First-principles data

F on O's site next to a vacancy of O in monoclinic HfO2 (P21/c) was studied in PBE0 (remark: at or just beyond a band edge in HSE06), where its transition level above valence band (-2/-3) equals 6.21 eV and its transition level below conduction band (-2/-3) equals 0.24 eV.
Within r2SCAN with HSE06 band edges, a N atom occupying an O lattice site in orthorhombic MgSO4 (Cmcm, No. 63) (site 8g at 0.23 0.46 0.25) (remark: further charges may be stable) is found to have a transition level above valence band (0/-1) of 3.08 eV and a transition level below conduction band (0/-1) of 4.70 eV.
Within r2SCAN+rVV10 with HSE06 band edges, a Si atom occupying a P lattice site in cubic In4AsP3 (P-43m, No. 215) is found to have a transition level above valence band (0/-1) of 0.12 eV and a transition level below conduction band (0/-1) of 1.02 eV.
A Ga-on-Mg antisite defect in tetragonal CuMg2GaSe4 (I-42m, No. 121) was studied in HSE06 hybrid DFT (remark: further charges may be stable), where its transition level above valence band (+1/0) equals 2.18 eV and its transition level below conduction band (+1/0) equals 0.03 eV.
Within DD-RSH-CAM, an In atom occupying an Al lattice site in wurtzite AlN is found to have a transition level above valence band (0/-2) of 6.31 eV and a transition level below conduction band (0/-2) of 0.16 eV.
A tin–oxygen divacancy in tetragonal rutile SnO2 was studied in HSE06 hybrid DFT (remark: v_O–v_Sn can rearrange into a lower defect), where its transition level above valence band (-1/-2) equals 1.93 eV and its transition level below conduction band (-1/-2) equals 0.91 eV.
Within HSE06 hybrid DFT, a carbon divacancy in 4H-SiC (P6_3mc, No. 186) is found to have a transition level above valence band (+4/+3) of 0.37 eV, a transition level below conduction band (+4/+3) of 2.77 eV, a transition level above valence band (+3/+2) of 0.44 eV, a transition level below conduction band (+3/+2) of 2.70 eV, a transition level above valence band (+2/+1) of 1.28 eV and a transition level below conduction band (+2/+1) of 1.86 eV.
Within DD-RSH-CAM, a vacancy on the Se sublattice in orthorhombic Sr2GaAlSe5 (Cmc2_1, No. 36) (site 4a at 0 0.28 0.02) (remark: further charges may be stable) is found to have a transition level above valence band (+2/0) of 2.05 eV and a transition level below conduction band (+2/0) of 0.60 eV.
Si on Al's site in MgTiIrAl (F-43m) was studied in r2SCAN with HSE06 band edges, where its transition level above valence band (+1/0) equals 1.61 eV and its transition level below conduction band (+1/0) equals 0.01 eV.
Within HSE06 hybrid DFT, a Ta-on-Sr antisite defect in monoclinic SrTaF7 (P2_1/m, No. 11) (remark: further charges may be stable) is found to have a transition level above valence band (+3/+2) of 5.18 eV, a transition level below conduction band (+3/+2) of 2.66 eV, a transition level above valence band (+2/+1) of 6.27 eV and a transition level below conduction band (+2/+1) of 1.57 eV.
Within HSE06 hybrid DFT, Se vacancy in Ag2HgGeSe3S (Cm) (site 2a at 0.68 0 0.22) (remark: further charges may be stable) is found to have a transition level above valence band (+2/0) of 0.37 eV and a transition level below conduction band (+2/0) of 0.45 eV.
A vacancy on the Zr sublattice in triclinic Hf7ZrO16 (P-1, No. 2) was studied in r2SCAN with HSE06 band edges (remark: further charges may be stable), where its transition level above valence band (+1/0) equals 0.64 eV, its transition level below conduction band (+1/0) equals 4.95 eV, its transition level above valence band (0/-3) equals 1.76 eV, its transition level below conduction band (0/-3) equals 3.82 eV, its transition level above valence band (-3/-4) equals 2.00 eV and its transition level below conduction band (-3/-4) equals 3.59 eV.
A Cr atom occupying a Si lattice site in orthorhombic SiSe2 was studied in r2SCAN+rVV10 with HSE06 band edges (remark: further charges may be stable), where its transition level above valence band (+1/0) equals 0.31 eV, its transition level below conduction band (+1/0) equals 2.31 eV, its transition level above valence band (0/-1) equals 1.19 eV and its transition level below conduction band (0/-1) equals 1.43 eV.
Within r2SCAN with HSE06 band edges, Pt on Zr's site in Ba2PtZrO6 (Fm-3m) (remark: further charges may be stable) is found to have a transition level above valence band (-2/-3) of 2.71 eV and a transition level below conduction band (-2/-3) of 0.60 eV.
A N atom occupying an O lattice site in trigonal BaBPO5 (P3_221, No. 154) (site 6c at 0.14 0.32 0.96) was studied in r2SCAN with HSE06 band edges, where its transition level above valence band (0/-1) equals 2.36 eV and its transition level below conduction band (0/-1) equals 5.17 eV.
Within r2SCAN+rVV10 with HSE06 band edges, an As atom occupying a Ge lattice site in monoclinic BaGeSiS4 (P2_1/m, No. 11) (remark: further charges may be stable) is found to have a transition level above valence band (+1/-1) of 1.95 eV and a transition level below conduction band (+1/-1) of 1.45 eV.